Calculations on free holes in pabstite (BaO9Si3Sn) with r2SCAN + spin-orbit coupling yield a S (900 K, doping 1e+18 cm⁻³) of 792 μV K⁻¹, a S (900 K, doping 1e+19 cm⁻³) of 594 μV K⁻¹, a S (900 K, doping 1e+20 cm⁻³) of 396 μV K⁻¹ and a S (900 K, doping 1e+21 cm⁻³) of 197 μV K⁻¹.

Calculations on Sr3Ir2In3 in Cmcm with r2SCAN yield a reflectivity for light of wavelength 450 nm of 50 %, a reflectivity for light of wavelength 550 nm of 53 %, a reflectivity for light of wavelength 633 nm of 49 % and a reflectivity for light of wavelength 650 nm of 49 %.

Calculations on O7RhSr3Ti in No. 107 with r2SCAN yield a Fermi-level DOS projected onto Sr 4d orbitals (per eV per Sr atom) of 0.023, a Fermi-level DOS projected onto Rh 4d orbitals (per eV per Rh atom) of 1.17, a Fermi-level DOS projected onto Ti 3d orbitals (per eV per Ti atom) of 0.003 and a Fermi-level DOS projected onto O 2p orbitals (per eV per O atom) of 0.12.

Calculations on O7TeY3 in No. 63 with r2SCAN yield a real permittivity ε′ at 633 nm of 4.5 and an imaginary relative permittivity (2nk) at 633 nm of 0.03.